MnNa2P2O8 (P4bm) / r²SCAN (remark: another spin order may be lower) / magnetic moment per formula unit 3.00 μB
AuAgCs2Br6 (I4/mmm) / r2SCAN+rVV10 / magnetic moment 0.00 μB/formula unit
ScTaNi2P2 (Pmn21) / r²SCAN / magnetic moment 0.00 μB/formula unit
TaFeF6 (Fm-3m) / r²SCAN (remark: another spin order may be lower) / magnetic moment 3.00 μB/formula unit
RhCo (P-6m2) / r2SCAN+rVV10 / magnetic moment 2.64 μB/formula unit
Ni3Pt2CoFe2 (Pmmm) / LDA (remark: another spin order may be lower) / net magnetic moment 10.05 μB per formula unit
BeBaSiO4 (P31c) / r²SCAN / magnetic moment per formula unit 0.00 μB
Sb4TeS5 (Pmc21) / r2SCAN+D4 / magnetic moment 0.00 μB per formula unit
V3O4F2 (P-1) / r2SCAN+U / magnetic moment per formula unit 5.00 μB
TiTaAl2 (Pmmn) / r²SCAN / magnetic moment 0.00 μB per formula unit
V3NiCdO10 (C2/m) / r²SCAN (remark: another spin order may be lower) / magnetic moment 1.01 μB/formula unit
ZnNi2Sm (R-3m) / PBE (remark: 4f moments left out) / total spin moment 0.00 μB per formula unit